compound; space group; theory; remark; net magnetic moment per formula unit [μB]
TiCrP4; Pnnm; DFT-PBE; -; 0.00
ThCu₂Ge₂; I4/mmm, tetragonal; r²SCAN+rVV10; -; 0.00
NbCo₂Ni; Ama2, orthorhombic; DFT-r2SCAN; -; 0.00
Fe₃Cu₄Ga; P4/mmm, tetragonal; optB88-vdW; another spin order may be lower; 6.94
VMn2Si; P4/mmm; vdW-DF2; another spin order may be lower; 0.91
Sr₂LaRuO₆; R-3, rhombohedral; LDA (VWN); other calculations of this phase find no net moment; 3.00
HfZn₄; Imma, orthorhombic; DFT-r2SCAN; -; 0.00
CsLu₃O₄Br₂; P4/mmm, tetragonal; r²SCAN+rVV10; -; 0.00